At the r²SCAN level, CrW3Ta4 (P4/mmm) shows a 5d-projected electron count per Ta site in the occupied bands of 4.0, an occupied Ta 5d band centre relative to EF of -2.14 eV, a 5d-projected electron count per W site in the occupied bands of 5.0, an occupied W 5d band centre relative to EF of -2.08 eV, a 3d-projected electron count per Cr site in the occupied bands of 5.2 and an occupied Cr 3d band centre relative to EF of -1.44 eV.
According to r²SCAN, IrBiS (Pca21) has a 6s-projected electron count per Bi site in the occupied bands of 1.8, a bismuth 6s band centre (filled states only, valence band top at zero) of -10.90 eV, a 6p-projected electron count per Bi site in the occupied bands of 3.0, a bismuth 6p band centre (filled states only, valence band top at zero) of -3.39 eV, a 5d-projected electron count per Ir site in the occupied bands of 8.0 and an iridium 5d band centre (filled states only, valence band top at zero) of -2.47 eV.
At the r²SCAN level, TiInCoSe3 (P21/m) shows a 3d-projected electron count per Co site in the occupied bands of 7.7, a cobalt 3d band centre (filled states only, valence band top at zero) of -2.37 eV, a 5s-projected electron count per In site in the occupied bands of 1.8, an indium 5s band centre (filled states only, valence band top at zero) of -3.50 eV, a 5p-projected electron count per In site in the occupied bands of 1.1 and a 3d-projected electron count per Ti site in the occupied bands of 2.8.
According to r²SCAN+rVV10, CrAgTe4 (P2/m) has a 4d-projected electron count per Ag site in the occupied bands of 9.7, an occupied Ag 4d band centre relative to EF of -5.24 eV, a 3d-projected electron count per Cr site in the occupied bands of 4.9, an occupied Cr 3d band centre relative to EF of -2.35 eV, a 5s-projected electron count per Te site in the occupied bands of 1.9 and an occupied Te 5s band centre relative to EF of -11.45 eV.
At the r²SCAN+rVV10 level, Li3VS4 (P-43m) shows a 3d-projected electron count per V site in the occupied bands of 3.8, a vanadium 3d band centre (filled states only, valence band top at zero) of -2.06 eV, a 3p-projected electron count per S site in the occupied bands of 4.8 and a sulfur 3p band centre (filled states only, valence band top at zero) of -1.53 eV.
At the r²SCAN+U+rVV10 level, VBe2CsCl8 (R-3) shows a 5p-projected electron count per Cs site in the occupied bands of 6.0, a cesium 5p band centre (filled states only, valence band top at zero) of -5.88 eV, a 3d-projected electron count per V site in the occupied bands of 3.4, a vanadium 3d band centre (filled states only, valence band top at zero) of -1.89 eV, a 3p-projected electron count per Cl site in the occupied bands of 5.4 and a chlorine 3p band centre (filled states only, valence band top at zero) of -2.13 eV.
According to r²SCAN+U, MnIn(BF4)F2 (C2) has a 3d-projected electron count per Mn site in the occupied bands of 5.1, a manganese 3d band centre (filled states only, valence band top at zero) of -2.73 eV, a 5s-projected electron count per In site in the occupied bands of 1.9, an indium 5s band centre (filled states only, valence band top at zero) of -1.07 eV, a 5p-projected electron count per In site in the occupied bands of 0.4 and an indium 5p band centre (filled states only, valence band top at zero) of -3.15 eV.
At the r²SCAN level, CuNi4La2B4 (C2/m) shows a 3d-projected electron count per Cu site in the occupied bands of 9.6, an occupied Cu 3d band centre relative to EF of -3.45 eV, a 2p-projected electron count per B site in the occupied bands of 2.7 and an occupied B 2p band centre relative to EF of -4.30 eV.
At the r²SCAN+rVV10 level, Bi5ZrY3 (P63/mcm) shows a 4d-projected electron count per Y site in the occupied bands of 2.0, a 4d-projected electron count per Zr site in the occupied bands of 3.1, an occupied Zr 4d band centre relative to EF of -2.12 eV, a 6s-projected electron count per Bi site in the occupied bands of 1.7, an occupied Bi 6s band centre relative to EF of -11.09 eV and a 6p-projected electron count per Bi site in the occupied bands of 3.6.
According to r²SCAN, Ti2HfAs (Cmcm) has a 5d-projected electron count per Hf site in the occupied bands of 3.2, an occupied Hf 5d band centre relative to EF of -1.74 eV, a 3d-projected electron count per Ti site in the occupied bands of 2.9, an occupied Ti 3d band centre relative to EF of -1.38 eV, a 4s-projected electron count per As site in the occupied bands of 1.5 and an occupied As 4s band centre relative to EF of -12.13 eV.
According to r²SCAN, In5Sc4Sr (P4/mmm) has a 3d-projected electron count per Sc site in the occupied bands of 1.9, an occupied Sc 3d band centre relative to EF of -1.67 eV, a 5s-projected electron count per In site in the occupied bands of 1.3, an occupied In 5s band centre relative to EF of -5.89 eV, a 5p-projected electron count per In site in the occupied bands of 2.5 and an occupied In 5p band centre relative to EF of -2.44 eV.
According to r²SCAN+rVV10, Cs2Tb6N2Te7 (C2/m) has a 5s-projected electron count per Te site in the occupied bands of 1.7, a tellurium 5s band centre (filled states only, valence band top at zero) of -10.50 eV, a 5p-projected electron count per Te site in the occupied bands of 4.7 and a tellurium 5p band centre (filled states only, valence band top at zero) of -1.98 eV.
At the r²SCAN level, La2MgIr3As4 (P-4m2) shows a 5d-projected electron count per La site in the occupied bands of 2.2, an occupied La 5d band centre relative to EF of -2.88 eV, a 4f-projected electron count per La site in the occupied bands of 0.2, an occupied La 4f band centre relative to EF of -1.78 eV, a 5d-projected electron count per Ir site in the occupied bands of 8.0 and an occupied Ir 5d band centre relative to EF of -2.95 eV.
According to r²SCAN, Hf4Fe2In5 (P2/m) has a 5p-projected electron count per In site in the occupied bands of 2.2 and an occupied In 5p band centre relative to EF of -3.05 eV.
According to r²SCAN+U, 6H-SrMnO3 (P63/mmc) has a 3d-projected electron count per Mn site in the occupied bands of 4.8, a manganese 3d band centre (filled states only, valence band top at zero) of -4.07 eV, a 2p-projected electron count per O site in the occupied bands of 5.1 and an oxygen 2p band centre (filled states only, valence band top at zero) of -2.49 eV.
At the r²SCAN level, LaLiF4 (I41/a) shows a 5d-projected electron count per La site in the occupied bands of 0.9, a lanthanum 5d band centre (filled states only, valence band top at zero) of -1.71 eV, a 4f-projected electron count per La site in the occupied bands of 0.2, a lanthanum 4f band centre (filled states only, valence band top at zero) of -0.96 eV, a 2p-projected electron count per F site in the occupied bands of 5.6 and a fluorine 2p band centre (filled states only, valence band top at zero) of -0.97 eV.
At the r²SCAN level, ordered Zr0.5Ti1.5Ni (C2/m) shows a 4d-projected electron count per Zr site in the occupied bands of 3.3, an occupied Zr 4d band centre relative to EF of -2.20 eV, a 3d-projected electron count per Ti site in the occupied bands of 3.0, an occupied Ti 3d band centre relative to EF of -1.50 eV, a 3d-projected electron count per Ni site in the occupied bands of 8.8 and an occupied Ni 3d band centre relative to EF of -2.49 eV.
At the r²SCAN level, Cu6PdGe2 (Immm) shows a 4p-projected electron count per Ge site in the occupied bands of 3.3 and an occupied Ge 4p band centre relative to EF of -4.08 eV.
According to r²SCAN, Rb2Sb4O11 (C2/m) has a 2p-projected electron count per O site in the occupied bands of 5.1 and an oxygen 2p band centre (filled states only, valence band top at zero) of -1.98 eV.
According to r²SCAN, Al2ZnPd2Sc (P-3m1) has a 3d-projected electron count per Sc site in the occupied bands of 1.9, an occupied Sc 3d band centre relative to EF of -2.08 eV, a 4d-projected electron count per Pd site in the occupied bands of 9.3, an occupied Pd 4d band centre relative to EF of -3.96 eV, a 3d-projected electron count per Zn site in the occupied bands of 9.9 and an occupied Zn 3d band centre relative to EF of -7.82 eV.
According to r²SCAN, SrLaPd2 (Amm2) has a 5d-projected electron count per La site in the occupied bands of 2.1, an occupied La 5d band centre relative to EF of -2.25 eV, a 4f-projected electron count per La site in the occupied bands of 0.2, an occupied La 4f band centre relative to EF of -2.36 eV, a 4d-projected electron count per Pd site in the occupied bands of 9.4 and an occupied Pd 4d band centre relative to EF of -3.09 eV.
According to r²SCAN, CuIrGd (Imma) has a 3d-projected electron count per Cu site in the occupied bands of 9.7 and an occupied Cu 3d band centre relative to EF of -3.22 eV.
According to r²SCAN, Ta2Ti4C3Sb3 (C2/c) has a 3d-projected electron count per Ti site in the occupied bands of 2.9, an occupied Ti 3d band centre relative to EF of -2.52 eV, a 5d-projected electron count per Ta site in the occupied bands of 4.0, a 2p-projected electron count per C site in the occupied bands of 3.4, an occupied C 2p band centre relative to EF of -4.01 eV and a 5s-projected electron count per Sb site in the occupied bands of 1.6.
According to r²SCAN, Ga6Ru5 (Immm) has a 4d-projected electron count per Ru site in the occupied bands of 7.5, an occupied Ru 4d band centre relative to EF of -2.03 eV, a 4s-projected electron count per Ga site in the occupied bands of 1.0, an occupied Ga 4s band centre relative to EF of -7.22 eV, a 4p-projected electron count per Ga site in the occupied bands of 1.9 and an occupied Ga 4p band centre relative to EF of -3.83 eV.